First-principles data

| formula | space group | functional | result |
|---|---|---|---|
| BaAgSb | P63/mmc | r2SCAN+rVV10 | average vibrational frequency of the barium atoms 81 cm⁻¹; average vibrational frequency of the silver atoms 89 cm⁻¹; average vibrational frequency of the antimony atoms 105 cm⁻¹ |
| Ga4TeSe3 | P63mc | r2SCAN+rVV10 | average vibrational frequency of the gallium atoms 170 cm⁻¹; average vibrational frequency of the tellurium atoms 117 cm⁻¹; average vibrational frequency of the selenium atoms 147 cm⁻¹ |
| TiGeMoO6 | P-31c | r2SCAN+U | average vibrational frequency of the titanium atoms 293 cm⁻¹; average vibrational frequency of the germanium atoms 267 cm⁻¹; average vibrational frequency of the molybdenum atoms 232 cm⁻¹; average vibrational frequency of the oxygen atoms 458 cm⁻¹ |
| K2Zn(SeO3)2 | R-3m | r2SCAN | average vibrational frequency of the potassium atoms 125 cm⁻¹; average vibrational frequency of the zinc atoms 155 cm⁻¹; average vibrational frequency of the selenium atoms 260 cm⁻¹; average vibrational frequency of the oxygen atoms 404 cm⁻¹ |
| Cu2MnGeS4 | Pmn21 | r2SCAN | average vibrational frequency of the copper atoms 117 cm⁻¹; average vibrational frequency of the manganese atoms 157 cm⁻¹; average vibrational frequency of the germanium atoms 202 cm⁻¹; average vibrational frequency of the sulfur atoms 269 cm⁻¹ |
| AgAsS2 | R-3 | r2SCAN | average vibrational frequency of the silver atoms 64 cm⁻¹; average vibrational frequency of the arsenic atoms 163 cm⁻¹; average vibrational frequency of the sulfur atoms 230 cm⁻¹ |
| Cu3TaTe2Se2 | Cmm2 | r2SCAN+rVV10 | average vibrational frequency of the copper atoms 137 cm⁻¹; average vibrational frequency of the tantalum atoms 154 cm⁻¹; average vibrational frequency of the tellurium atoms 125 cm⁻¹; average vibrational frequency of the selenium atoms 165 cm⁻¹ |
| SrAg2TiF8 | P2/m | r2SCAN | average vibrational frequency of the silver atoms 82 cm⁻¹; average vibrational frequency of the strontium atoms 117 cm⁻¹; average vibrational frequency of the titanium atoms 347 cm⁻¹; average vibrational frequency of the fluorine atoms 268 cm⁻¹ |
| potassium hydride | Fm-3m | r2SCAN | average vibrational frequency of the potassium atoms 102 cm⁻¹; average vibrational frequency of the hydrogen atoms 602 cm⁻¹ |
| La2ScTaO7 | Imma | r2SCAN | average vibrational frequency of the lanthanum atoms 128 cm⁻¹; average vibrational frequency of the scandium atoms 267 cm⁻¹; average vibrational frequency of the tantalum atoms 171 cm⁻¹; average vibrational frequency of the oxygen atoms 401 cm⁻¹ |
| Ca2Ga2Se2S3 | P-3m1 | r2SCAN+rVV10 | average vibrational frequency of the calcium atoms 202 cm⁻¹; average vibrational frequency of the gallium atoms 171 cm⁻¹; average vibrational frequency of the selenium atoms 145 cm⁻¹; average vibrational frequency of the sulfur atoms 235 cm⁻¹ |
| CaSbF5 | P21/c | r2SCAN | average vibrational frequency of the calcium atoms 200 cm⁻¹; average vibrational frequency of the antimony atoms 163 cm⁻¹; average vibrational frequency of the fluorine atoms 265 cm⁻¹ |